Cu₂Fe₃Sb(PO₄)₆ in No. 1; r2SCAN+U; energy above hull 43 meV/atom; density 3.75 g/cm³; formation energy with spin-orbit coupling -2.038 eV/atom
Cs₅GaBr₆ in No. 12; r2SCAN+rVV10; energy above hull 103 meV/atom; cohesive energy 3.06 eV/atom; density 3.83 g/cm³
NaAcF₄ in No. 123; DFT (r2SCAN); energy above hull 65 meV/atom; cohesive energy 5.32 eV/atom; density 5.57 g/cm³; formation energy with spin-orbit coupling -3.968 eV/atom
Rb₂HgO in No. 8; r2SCAN+rVV10; energy above hull 75 meV/atom; cohesive energy 2.12 eV/atom; density 5.14 g/cm³; formation energy with spin-orbit coupling -0.808 eV/atom
ZnC₄O₄·2H₂O in No. 15; DFT (r2SCAN); energy above hull 222 meV/atom; cohesive energy 4.74 eV/atom; density 2.33 g/cm³
ordered MgSn₀.₅Si₀.₅P₂ in No. 82; DFT (r2SCAN); energy above hull 4 meV/atom; cohesive energy 3.58 eV/atom; density 2.89 g/cm³; formation energy with spin-orbit coupling -0.465 eV/atom
TlGdMnSe₃ in No. 63; r2SCAN+rVV10; energy above hull 34 meV/atom; cohesive energy 4.36 eV/atom; density 6.63 g/cm³; formation energy with spin-orbit coupling -1.297 eV/atom
C₁₃H₁₈BF₄NO₂ in No. 4; r2SCAN+rVV10; energy above hull 127 meV/atom; cohesive energy 4.78 eV/atom; density 1.48 g/cm³
RaEuHfSnO₆ in No. 216; DFT (r2SCAN); energy above hull 63 meV/atom; cohesive energy 6.01 eV/atom; density 9.00 g/cm³; formation energy with spin-orbit coupling -2.969 eV/atom
SrBi₁₅Ti₁₂O₄₈ in No. 1; DFT (r2SCAN); energy above hull 8 meV/atom; cohesive energy 5.34 eV/atom; density 7.75 g/cm³; formation energy with spin-orbit coupling -2.236 eV/atom
AgZrVO5 in C2/c; DFT (r2SCAN); energy above hull 37 meV/atom; cohesive energy 5.95 eV/atom; density 4.75 g/cm³
TlPu(SO₄)₂ in No. 12; DFT (r2SCAN); energy above hull 0.0 meV/atom; cohesive energy 4.77 eV/atom; density 5.47 g/cm³; formation energy with spin-orbit coupling -1.909 eV/atom
Ba₃V₂N₄ in No. 74; DFT (r2SCAN); energy above hull 94 meV/atom; cohesive energy 4.94 eV/atom; density 5.12 g/cm³
EuZrI₆ in No. 15; r2SCAN+rVV10; energy above hull 1 meV/atom; cohesive energy 3.49 eV/atom; density 4.96 g/cm³; formation energy with spin-orbit coupling -1.341 eV/atom
NiPd(NH₃)₄(C₂O₄)₂·4H₂O in No. 23; r2SCAN+U+rVV10; energy above hull 50 meV/atom; density 2.13 g/cm³
Ca₄Zn₃FeSi₈O₂₄ in No. 1; r2SCAN+U; energy above hull 8 meV/atom; density 3.80 g/cm³
Bi₃CuO₆ in No. 10; DFT (r2SCAN); energy above hull 56 meV/atom; cohesive energy 3.87 eV/atom; density 8.94 g/cm³; formation energy with spin-orbit coupling -0.948 eV/atom
GdBiSe3 in R3m; r2SCAN+rVV10; energy above hull 54 meV/atom; cohesive energy 4.24 eV/atom; density 6.92 g/cm³; formation energy with spin-orbit coupling -1.199 eV/atom
Ca₂MgIrO₆ in No. 12; DFT (r2SCAN); energy above hull 20 meV/atom; cohesive energy 5.30 eV/atom; density 5.66 g/cm³; formation energy with spin-orbit coupling -2.305 eV/atom
CdRh₂S₄ in No. 227; DFT (r2SCAN); energy above hull 0.0 meV/atom; cohesive energy 4.08 eV/atom; density 5.59 g/cm³
A-site-ordered perovskite LaCu₃Fe₄O₁₂; r2SCAN+U; energy above hull 0.0 meV/atom; density 6.04 g/cm³
Ag2SnTe2Se in Cmc21; r2SCAN+rVV10; energy above hull 58 meV/atom; cohesive energy 3.07 eV/atom; density 5.97 g/cm³; formation energy with spin-orbit coupling -0.148 eV/atom
Mn₃O₄(OH)₂ in No. 12; r2SCAN+U; energy above hull 10 meV/atom; density 4.43 g/cm³
RbLiPuCl₆ in No. 163; r2SCAN+rVV10; energy above hull 27 meV/atom; cohesive energy 3.75 eV/atom; density 3.30 g/cm³; formation energy with spin-orbit coupling -2.201 eV/atom
CdS in Pmmn; r2SCAN+rVV10; energy above hull 101 meV/atom; cohesive energy 2.89 eV/atom; density 4.41 g/cm³; vs expt.: CdS (hexagonal, P63mc): density = 4.82 g/cm³ (298 K); CdS (phase not stated): cohesive energy = 132 kcal/mol, or 2.86 eV per atom (four-coordinate structure)
HgSnS in P3m1; r2SCAN+rVV10; energy above hull 133 meV/atom; cohesive energy 2.64 eV/atom; density 6.76 g/cm³; formation energy with spin-orbit coupling -0.184 eV/atom
BaCoV₂O₈ in No. 147; r2SCAN+U; energy above hull 83 meV/atom; density 4.35 g/cm³
C₁₅H₁₀BrFO in No. 2; r2SCAN+rVV10; energy above hull 232 meV/atom; cohesive energy 5.25 eV/atom; density 1.75 g/cm³
KGaBr₄ in No. 161; r2SCAN+rVV10; energy above hull 0.0 meV/atom; cohesive energy 3.00 eV/atom; density 3.58 g/cm³
Gd₃BS₆ in No. 36; DFT (r2SCAN); energy above hull 43 meV/atom; cohesive energy 5.45 eV/atom; density 5.07 g/cm³
CsAcO₂ in No. 194; DFT (r2SCAN); energy above hull 0.0 meV/atom; cohesive energy 5.21 eV/atom; density 7.13 g/cm³; formation energy with spin-orbit coupling -2.734 eV/atom
MoTe₂O₇ in No. 14; DFT (r2SCAN); energy above hull 0.0 meV/atom; cohesive energy 4.48 eV/atom; density 5.13 g/cm³; formation energy with spin-orbit coupling -1.459 eV/atom